First-principles data

With HSE06, we obtain for neutral antisite La on the Pd sublattice in La2Pd6BSn [C2/m, monoclinic] (30-atom supercell, referenced to the pure elements) (remark: doubtful: it includes the strain energy of another functional's geometry) a defect formation energy of 0.55 eV.
With r²SCAN, we obtain for a neutral Fe vacancy in PrFeGe3 [I4mm] (Fe-rich) a defect formation energy of 1.05 eV.
With optB88-vdW, we obtain for a neutral Te-site vacancy (site 2 of 3) in Zn8S3Se2Te3 [Pm, monoclinic] (32-atom supercell, referenced to the pure elements) (remark: doubtful: it includes the strain energy of another functional's geometry) a defect formation energy of 2.02 eV.
With r2SCAN+D3(BJ), we obtain for a neutral W-site vacancy (next to 4 Pd, 6 Pt and 2 W) in W2Pt3Pd [Pmm2, orthorhombic] (36-atom supercell, referenced to the pure elements) (remark: doubtful: it includes the strain energy of another functional's geometry) a defect formation energy of 2.32 eV.
Calculations on a neutral As-site vacancy (site 1 of 2) in Ga4N3As [Pm, monoclinic] (32-atom supercell, referenced to the pure elements) with PBEsol yield a defect formation energy of -0.34 eV.
Calculations on neutral antisite Ru on the Zn sublattice in RuPdZnGa [F-43m, cubic] (32-atom supercell, referenced to the pure elements) with HSE06 (remark: doubtful: it includes the strain energy of another functional's geometry) yield a defect formation energy of 2.35 eV.
Calculations on a neutral O-site vacancy in Ti2WO6 [P21/c, monoclinic] (O-rich conditions) with r²SCAN yield a defect formation energy of 5.11 eV.
Calculations on a neutral Mo-site vacancy in LiMoO2 [Fd-3m, cubic] (Mo-rich conditions) with r2SCAN+U yield a defect formation energy of 1.76 eV.